First-principles data

Sr₃Ni₂PuO₉ (P3̄m1, no. 164) by r2SCAN+U -> site moments (Ni) 1.43 μB, site moments (Pu) 1.48 μB
CsCeSiS4 (Pnma) by r2SCAN+rVV10 -> log moment slope with log volume 0.05, hydrostatic bulk modulus 25.4 GPa
xenotime HoPO₄ by DFT (r2SCAN) -> hole Frohlich coupling 5.50, hole polaron binding 408 meV, mean longitudinal polar phonon 67 meV
Ba₃Rh₄In₂ (C2/m, no. 12) by DFT (r2SCAN) -> field gradient Vzz (In) 21.1 ×10²¹ V/m², field gradient's asymmetry (In) 0.26, quadrupole coupling size (In) 393 MHz, highest NQR line (In) 65.1 MHz
LaAlSi2 (P-3m1) by optPBE-vdW -> formation energy -0.5 eV per atom
CsLuCdTe₃ (Cmcm, no. 63) by r2SCAN+SOC -> undoped Seebeck coefficient (a, 900 K) -298 μV/K, undoped Seebeck coefficient (b, 900 K) 700 μV/K, undoped Seebeck coefficient (c, 900 K) 410 μV/K
Ca₂Pd₂Al (Immm, no. 71) by DFT (r2SCAN) -> formation energy -0.8 eV per atom
Ti₇Mo₆ (R3̄m, no. 166), lattice fixed to that of Ti₇Cr₆ by DFT (PBEsol) -> density of states within about 0.4 eV of the Fermi level 0.774 states/eV per atom
TiTaC₂ (I4₁/amd, no. 141), interstitial H atom (Hᵢ) by DFT (r2SCAN) -> binding energy of one added H atom -1.53 eV, volume that one added H atom takes up 3.0 Å³
AgPbF₄ (I4/mcm, no. 140) by DFT (r2SCAN) -> energy above hull 0.0 meV/atom, cohesive energy 3.50 eV/atom, density 6.83 g/cm³, formation energy with spin-orbit coupling -1.899 eV/atom
C₆H₂F₄ (P2₁/c, no. 14) by r2SCAN+D4 -> lattice energy 55.8 kJ/mol, lattice energy without the dispersion term 25.1 kJ/mol
Eu₂BiVO₆ (Cmc2₁, no. 36) by DFT (r2SCAN) -> energy above hull 52 meV/atom, cohesive energy 5.52 eV/atom, density 7.00 g/cm³, formation energy with spin-orbit coupling -2.643 eV/atom
Sr2Ru4CuSb3 (P-4m2) by hybrid DFT (HSE06) (remark: doubtful: it includes the strain energy of another functional's geometry) -> formation energy -0.3 eV per atom
Sc₃RuPd₂Ge₃ (Amm2, no. 38) by DFT (r2SCAN) (remark: metallic, and in good metals electrons carry most of the heat) -> bulk over shear modulus 2.15, longitudinal sound speed 5.57 km/s, transverse sound speed 2.99 km/s, mean sound speed 3.34 km/s, Debye temperature 388 K, minimum lattice thermal conductivity 0.98 W/(m K)
SrCa₆O(PO₄)₄ (R3̄m, no. 166), free carriers (electrons) by HSE06+SOC -> highest power factor over relaxation time (300 K) 3.1 ×10¹⁰ W/(m K² s), highest power factor over relaxation time (600 K) 8.2 ×10¹⁰ W/(m K² s), highest power factor over relaxation time (900 K) 14 ×10¹⁰ W/(m K² s)
LuV2O6 (P-1), (001) surface, ending in O over O and V, from the bulk band edges by hybrid DFT (HSE06) -> surface electron affinity 4.7 eV
C₂₄H₁₈BrCo₂KO₈ (P1̄, no. 2) by hybrid DFT (HSE06) -> computed band gap 3.2 eV
Ba₃CaTiWO₉ (P6₃mc, no. 186) by DFT (r2SCAN) -> formation energy -3.2 eV per atom
Cs₂TiBr₄ (I4/mmm, no. 139) by r2SCAN+U+rVV10 -> electron mass (in the ab plane) 4.6 m_e, electron mass (along c) 6.0 m_e
Li₂ZrF₆ (C2/c, no. 15) by DFT (r2SCAN) -> mean Bader basin volume (Li) 2.9 Å³, mean Bader basin volume (Zr) 9.5 Å³, mean Bader basin volume (F) 12.7 Å³
ordered TlI₀.₅Cl₀.₅ (R3m, no. 160) by hybrid DFT (HSE06) -> computed band gap 2.7 eV
BiSbTe₃ (Cm, no. 8) by DFT (LDA) -> shear modulus (Hill average) 18.90 GPa, Young's modulus (Hill average) 48.45 GPa, highest zone-centre vibration of the computed cell 158.6 cm⁻¹, Poisson's ratio (Hill average) 0.282
Zn₂SiO₄ (I4̄2d, no. 122), neutral Si vacancy defect (Vac_Si), at the Si-rich extreme by DFT (r2SCAN) -> formation energy 13.9 eV
cubic Laves phase CuBe₂ by DFT (r2SCAN) -> unscreened plasma energy of free electrons 5.89 eV, plasmonic quality −ε1/ε2 at 633 nm 0.20, sunlight absorbed by an opaque piece 41 %, daylight through a 10 nm film 36 %, mean interband ε2 from 800 to 2500 nm 25